Computed values

compound	space group	method	result
MgRh2Si	Fm-3m	DFT (LDA)	volume of the conventional unit cell (Z = 4) 206.2 Å³; volume per atom 12.89 Å³
InNi3S2Zn	R-3m	DFT-r2SCAN	volume of the conventional unit cell (hexagonal axes) 317.9 Å³; number of formula units Z 3
S5SbTa	I4mm	DFT-PBE	volume of the conventional unit cell 509.1 Å³; number of formula units Z 2
GeSi2O6	C222	PBE+D3(BJ)	volume of the conventional unit cell 264.4 Å³; number of atoms in the cell 18
O9P3Sb	Cc	DFT-r2SCAN	volume of the conventional unit cell 775.3 Å³; number of atoms in the cell 52; volume per atom 14.91 Å³
C14H11ClN2O4S	P21	r²SCAN+rVV10	volume of the conventional unit cell 665.9 Å³; number of formula units Z 2; volume per atom 10.09 Å³
Ce2CoLa4Sn2	Amm2	DFT-PBEsol	volume of the conventional unit cell (Z = 2) 501.3 Å³; volume per atom 27.85 Å³
BeCu2GeTe4	I-4	HSEsol	volume of the conventional unit cell 398.4 Å³; number of atoms in the cell 16